1. tetragonal Rb$_2$ReBr$_2$Cl$_4$ (space group I4/mmm): r2SCAN+rVV10 electrons per atom (filled shells, Cl 3p) 5.5, band centre from the valence band top (filled shells, Cl 3p) -2.84 eV
2. rhombohedral Hf$_2$CrMn$_3$ (space group R-3m), uniaxial ε_[1-100] = +1.5%, ε$_⊥$ = 0: GGA-PBEsol density of states within about 0.2 eV of the Fermi level 0.937 states/eV per atom, spin polarisation near the Fermi level 34.37 %, largest spin moment on one atom 1.076 μB, energy relative to the unstrained cell 2.643 meV/atom, uniaxial stress, positive in tension 4.064 GPa
3. monoclinic Cu$_2$TeSe$_3$ (space group Cc): r2SCAN shifted to the HSE06 gap theoretical onset above band gap 0.40 eV, onset of direct absorption at 10 per μm 1.62 eV, direct absorption at 589 nm 38 per μm, efficiency of an ideal solar cell 0.5 μm thick by direct absorption 21.1 %
4. tetragonal SrNiAlGe$_2$ (space group I4mm): GGA-PBEsol theoretical band gap 0.00 eV
5. monoclinic Zn$_2$Ga$_5$Al$_5$ (space group C2/m): r2SCAN meta-GGA interband ε2 (0.5 eV) 243, interband ε2 (0.75 eV) 119, interband ε2 (1 eV) 71, interband ε2 (1.25 eV) 46, interband ε2 (1.5 eV) 37, interband ε2 (2 eV) 28
6. trigonal CaMnTeO$_6$(0001) (space group P312), terminated by a half-occupied layer of Ca, with 3 O beneath, from the bulk band edges: HSE06 hybrid DFT surface electron affinity 1.90 eV
7. Sn2O(CN2) (space group Pccn): r2SCAN shifted to the HSE06 gap refractive index at long wavelengths 2.38, electronic permittivity 5.67, refractive index at 589 nm 2.62, birefringence at long wavelengths 0.231, birefringence at 589 nm 0.393, onset of direct absorption at 1 per μm 2.37 eV
8. HfCrC (space group P-62m): r2SCAN meta-GGA magnetic moment 0.49 μB/atom
9. RbK3Mg2Ge2 (space group Pm, monoclinic): r2SCAN meta-GGA volume 35.9 Å³/atom
10. monoclinic Cs$_4$CuSb$_2$Cl$_{12}$ (space group C2/m), Mössbauer signal from 121Sb nuclei: r2SCAN+rVV10 isomer shift against InSb (Sb) -8.22 mm/s, quadrupole coupling (Sb) 3.23 mm/s, field gradient Vzz (Sb) -7.36 ×10²¹ V/m², field gradient's asymmetry (Sb) 0.42
11. AgCuAl2S4 (space group I-4): r2SCAN, quasi-harmonic to first order thermal expansion along c at 300 K by r2SCAN 0.3 10⁻⁶/K
12. RbTlW2O8 (space group P-3m1): r2SCAN meta-GGA theoretical band gap 3.75 eV
13. monoclinic Ca$_3$SbP (space group C2/m): r2SCAN+rVV10 mean Bader charge (Ca) 1.40 e, mean Bader charge (Sb) -2.08 e, mean Bader charge (P) -2.13 e
14. VNi2Pt5 (space group Pbam): r2SCAN meta-GGA states at the Fermi level 0.97 per eV per atom
15. monoclinic SrCaTi$_2$SnO$_8$ (space group Cm): GGA-PBEsol highest zone-centre vibration of the computed cell 669.1 cm⁻¹
16. orthorhombic Cs$_8$As$_2$Te (space group Immm): r2SCAN+rVV10 gap slope with pressure 60.4 meV/GPa, theoretical gap slope with log volume -0.85 eV, theoretical least direct gap slope with log volume -1.32 eV, hydrostatic bulk modulus 14.0 GPa